Computed values

* Co3NiIn12 (Amm2): r2SCAN meta-GGA ΔE_mix vs. P42/mnm CoIn₃ and P42/mnm NiIn₃ 0.698 meV/atom